Q: What does r2SCAN give for VZr₃B₈ in P6/mmm, No. 191?
A: The modulus of rigidity is 238 GPa and the elastic modulus is 543 GPa.

Q: What does r²SCAN+U give for Cu₂MnP₂O₈ in P1, No. 1?
A: The hull distance is 6 meV per atom and the density ρ is 4.17 g/cm^3.

Task: estimate the r²SCAN+rVV10 result for GdBiTe3 in R3m (remark: without scattering by spins).
Answer: κ_ph,a (300 K, r2SCAN BTE) 2.61 W/m-K, lattice thermal conductivity along the b axis at 300 K (BTE, r2SCAN) 2.61 W/m-K, κ_L,c(300 K) from DFT (r2SCAN) + phonon BTE 0.91 W/m-K and highest directional κ_L at 300 K (r2SCAN+vdW) 2.6 W/m-K

Q: What does HSE06 give for Ce3Si2S8Br in C2/c?
A: The calculated minimum vertical gap between the valence and conduction bands is 3.69 eV.
Experiment gives it a band gap of 2.82 eV (monoclinic).

Task: estimate the TASK result for chlorine in Cmce, No. 64.
Answer: calculated lowest direct bandgap 3.536 eV

Q: What does HSE06 on a learned potential's paths give for Co vacancy (V_{Co}) diffusion in olivine cobalt orthosilicate (ion charge: 2, path: the easiest)?
A: The activation barrier for hopping is 0.71 eV.

Task: estimate the r²SCAN+rVV10 result for the (112̄0) NiMg₆Te₂ surface in P6̄2m, No. 189.
Answer: specific surface energy 0.51 J/m²

Q: What does r²SCAN+U shifted to the HSE06 gap give for MnMg₁₄SrO₁₆ in Pmmm, No. 47?
A: The n_a(589 nm) is 1.78, the b-axis refractive index at 589 nm is 1.76 and the refractive index n_c at 589 nm is 1.76.

Task: estimate the r²SCAN + spin-orbit coupling result for Sn₃SrTe₄ in P4/mmm, No. 123 (remark: The undoped crystal's own electrons and holes change the coefficient by 10 μV/K or more up to 10¹⁸ per cm³ at 600 K and up to 10¹⁹ at 900 K, and the second set's often at heavier doping and lower temperature too. Those values hang on the gap, and on giving electrons and holes the same relaxation time. r2SCAN usually makes a gap too narrow. HSE06 gives these bands a gap of 0.29 eV).
Answer: undoped electrical conductivity over relaxation time at 300 K 0.045 ×10¹⁸ per Ω m s, undoped electrical conductivity over relaxation time at 600 K 0.57 ×10¹⁸ per Ω m s and undoped electrical conductivity over relaxation time at 900 K 2.2 ×10¹⁸ per Ω m s

Q: What does HISS+SOC give for ordered In₀.₆₂₅Al₀.₃₇₅As₀.₅Sb₀.₅ in R3m, No. 160?
A: The calculated lowest direct bandgap is 0.149 eV.

Task: estimate the r2SCAN result for Sc₅AgS₈ in F4̄3m, No. 216 (at T = 300 K).
Answer: ω at 50% κ_ph accumulation (100 nm grains) 54 cm^-1 and ω at 90% κ_ph accumulation (100 nm grains) 185 cm^-1

Task: estimate the r2SCAN result for Ba6IrCu in R-3.
Answer: log-log slope of magnetic moment versus volume -0.87 and bulk modulus under hydrostatic loading 12.1 GPa

Q: What does rev-vdW-DF2 give for C₂N₂Te₃ in Pnma, No. 62 ((100)-plane biaxial strain: +1.2%)?
A: The calculated band gap is 1.50 eV.

Q: What does PBEsol give for Ga₄P₂BiSb in P4̄m2, No. 115?
A: The G_VRH is 32.35 GPa, the Young's modulus (Voigt–Reuss–Hill average) is 82.38 GPa, the C11 is 106.8 GPa, the C12 is 31.79 GPa, the C13 is 43.07 GPa and the C33 is 95.48 GPa.

Task: estimate the BLYP result for tetragonal cesium superoxide.
Answer: unit-cell parameter a 4.556 angstrom and unit-cell edge length c 7.491 angstrom
Experimentally, it has a = 6.25 Å (C11, CaC2 type, face-centred tetragonal cell).

Q: What does r2SCAN give for AuTh₂Si₃ in P6̄m2, No. 187?
A: The DOS at E_F is 0.36 per eV per atom.

Task: estimate the r²SCAN+rVV10 result for Ni2CrSe6 in C2/m.
Answer: elastic modulus c11 46.6 GPa, elastic modulus c12 31.2 GPa, elastic modulus c13 29.6 GPa, elastic modulus c22 113 GPa, elastic modulus c23 43.6 GPa and elastic modulus c33 97.7 GPa

Task: estimate the r²SCAN+rVV10 result for barium ditelluride in C2/m, No. 12.
Answer: mean atomic volume 38.8 A^3/atom

Task: estimate the r2SCAN result for the (203̄) Zr₃Sc₂N₄ surface in C2/m, No. 12.
Answer: workfunction 2.68 eV

Q: What does r2SCAN give for Pd₆ScSb₂ in C2/m, No. 12 (remark: metallic, and in good metals electrons carry most of the heat)?
A: The K/μ is 4.83, the longitudinal sound velocity v_L is 4.17 km/s, the transverse speed of sound is 1.68 km/s, the mean sound speed is 1.90 km/s, the Debye temperature T_D is 221 K and the κ_min is 0.64 W/m-K.

Q: What does PBEsol give for Ba2ScAlO5 in Imma?
A: The G_VRH is 67.40 GPa, the Young's modulus (Voigt–Reuss–Hill average) is 169.8 GPa, the VRH Poisson's ratio is 0.260, the longitudinal sound speed in the polycrystalline material is 6.207 km/s and the transverse elastic wave velocity in the polycrystal is 3.536 km/s.

Q: What does r2SCAN give for the (001) K₂Hf₃O₈ surface in Pmmn, No. 59?
A: The specific surface energy is 0.21 J/m².

Q: What does r2SCAN give for Mg₃La₅ in Cmmm, No. 65?
A: The ΔE_f is -0.04 eV atom⁻¹.

Task: estimate the HSE06 result for Ge₃As₂Te₆ in R3̄m, No. 166.
Answer: calculated band gap 0.41 eV